Simulation summary

We ran PBEsol+DMFT on trigonal calcium manganese phosphide CaMn2P2 (P-3m1, no. 164) (under uniaxial strain of -0.75% in the [0001] direction) and found that its max. long-lived d moment (PM state) is 2.911 μB and its maximum instantaneous local moment of a d shell is 3.233 μB.
When tetragonal K4Ru2OBr10 (I4/mmm, no. 139) is calculated with r2SCAN+rVV10, the average K Bader charge is 0.86 e, the average Ru Bader charge is 1.24 e, the average O Bader charge is -0.75 e and the average Br Bader charge is -0.52 e.
When monoclinic In3GaTe2SeS (Cm, no. 8) is calculated with DD-RSH-CAM, the calculated band gap is 1.5 eV.
When rocksalt HfN (Fm-3m, no. 225) (under uniaxial strain of -1.2% in the [111] direction) is calculated with HISS+SOC, the density of states N(E) averaged over approximately EF ± 0.2 eV is 0.244 states/eV per atom, the avg. Fermi velocity vF is 12.89 10⁵ m/s, the strain energy per atom is 1.860 meV per atom and the uniaxial tensile stress (negative in compression) is -4.454 GPa.